Simulation summary

Formula & Symmetry & Case & Method & DOS near E$_F$ (about ±0.4 eV) [states/eV per atom] \\
\hline
tetragonal YRu$_2$Si$_2$ & I4/mmm & hafnium on the yttrium site, 1/5 substitution & DFT-PBE & 0.459 \\